Simulation summary

Q: What does DFT-r2SCAN give for intermetallic Ca5LaCu16Al7 (I4mm)?
A: The shear modulus is 43 GPa and the Young's modulus is 109 GPa.

Q: What does HSE06 + spin-orbit coupling give for holes in Na2Mg(SeO4)2·2H2O (P-1) (remark: The holes are so heavy that they may hop rather than move in bands, which the calculation assumes)?
A: The Seebeck coefficient at 900 K (doping 1e+18 per cm³) is 876 μV/K, the Seebeck coefficient at 900 K (doping 1e+19 per cm³) is 678 μV/K, the Seebeck coefficient at 900 K (doping 1e+20 per cm³) is 480 μV/K and the Seebeck coefficient at 900 K (doping 1e+21 per cm³) is 283 μV/K.

Task: estimate the DFT-r2SCAN result for a (01-12)-oriented surface of barium lanthanum oxide BaLa2O2 (P-3m1).
Answer: work function 2.45 eV

Task: estimate the optB86b-vdW result for CsRb2SbF6 (R3).
Answer: volume 21.5 Å³/atom